Calculated properties

Sn7GeO16 (space group No. 71), v_Ge defect
functional: r²SCAN with HSE06 band edges
relaxation energy (electron capture at charge +1): 0.60 eV
mean phonon energy (electron capture at charge +1): 65 meV
lower bound on the Huang Rhys factor (electron capture at charge +1): 9.3

monoclinic ZrO2 (space group P21/c), Ta on Zr's site
functional: r²SCAN with HSE06 band edges
relaxation energy (hole capture at charge 0): 0.70 eV
mean phonon energy (hole capture at charge 0): 81 meV
lower bound on the Huang Rhys factor (hole capture at charge 0): 8.7
classical barrier to nonradiative capture (hole capture at charge 0): 4.63 eV
emission peak if radiative (hole capture at charge 0): 3.60 eV
emission width at 300 K (hole capture at charge 0): 0.59 eV

Ni3Cs2S4 (space group No. 194), v_Ni defect
functional: r²SCAN+rVV10 with HSE06 band edges
remark: further charges may be stable
relaxation energy (hole capture at charge -1): 0.15 eV
mean phonon energy (hole capture at charge -1): 20 meV
lower bound on the Huang Rhys factor (hole capture at charge -1): 7.6
emission width at 300 K (hole capture at charge -1): 0.21 eV

NbMg2N3 (space group No. 15), vanadium at the Mg position
functional: r²SCAN with HSE06 band edges
remark: further charges may be stable
relaxation energy (hole capture at charge +1): 0.51 eV
mean phonon energy (hole capture at charge +1): 73 meV
lower bound on the Huang Rhys factor (hole capture at charge +1): 7.0